First-principles data

formula & symmetry & case & method & result \\
\hline
orthorhombic Pb2ZnS2Se & Cmc2_1, #36 & (001) plane strained biaxially by -1.5% & N12-SX & theoretical bandgap 1.65 eV \\
hexagonal ScTiAl6 & P-6m2, #187 & - & r²SCAN & Sc 3d partial density of states at the Fermi level per eV per Sc atom 0.37; Ti 3d partial density of states at the Fermi level per eV per Ti atom 1.11; Al 3p partial density of states at the Fermi level per eV per Al atom 0.16 \\
tetragonal HfRh4Zn2Si & P4/mmm, #123 & Al substituting for Si (Al(Si)), sublattice concentration 1/4 & r2SCAN+SOC & electronic density of states near the Fermi level (within about 0.4 eV) 0.220 states/eV per atom \\
orthorhombic CuInSSe & I2_12_12_1, #24 & -0.75% uniaxial deformation along [001] & r²SCAN & cell length a 5.670 Å; b lattice parameter 5.679 Å; lattice constant c 11.33 Å; ρ 5.271 g/cm³; average nearest-neighbor distance 2.385 Å; shortest bond length from In to its first coordination sphere 2.516 Å \\